Task: estimate the r²SCAN+rVV10 result for InSn4As5 (space group R3m).
Answer: mh (∥ ab) 1.4 m_e and effective hole mass along the crystallographic c axis 0.16 m_e

Task: estimate the PBEsol+DMFT result for substitutional Ca on the Sr site in SrNi₂Si₂N (space group I4/mmm, #139) (1 of 5 replaced).
Answer: largest screened d-shell local moment in the paramagnetic phase 0.054 μ_B and highest instantaneous on-site magnetic moment of the d electrons 0.974 μ_B

Q: What does r2SCAN give for yttrium rhodium boride (Y₂Rh₆B) (space group Fm3̄m, #225)?
A: The L* value is 75, the CIE a* is -6, the CIELAB b* (+ yellow, − blue) is -8 and the C* value in CIELAB color space is 11.

Q: What does r2SCAN give for Nb3Ag2 (space group I4/mmm)?
A: The V/N is 17.7 Å^3/atom.

Task: estimate the r²SCAN+U shifted to the HSE06 gap result for Rb3Pb2CoF9 (space group P-3m1).
Answer: static index of refraction (electronic only) 1.62, electronic part of the relative permittivity (εel) 2.61, refractive index at 589 nm 1.64, birefringence in the long-wavelength limit 0.004, Δn(589 nm) 0.004 and Abbe number 35

Q: What does r²SCAN+rVV10 with HSE06 band edges give for hexagonal LaCu₂(101̄1) deposited on orthorhombic AlInN₂(010) [wurtzite (10-10)] (remark: this method failed a lab check: a barrier's change between two metals on one substrate)?
A: The n-type barrier height is 0.62 eV and the p-type barrier height is 1.89 eV.

Task: estimate the r²SCAN+rVV10 result for B₂Cl₄ (space group Pbca, #61).
Answer: E above hull 107 meV/atom, cohesive energy 3.91 eV/atom and mass per unit volume 1.98 g/cm^3

Q: What does r2SCAN give for yttrium tungsten boride (Y₃WB₇) (space group Cmcm, #63) (remark: has imaginary modes; without LO-TO splitting)?
A: The highest phonon wavenumber at q = 0 (without LO–TO splitting) is 766 1/cm.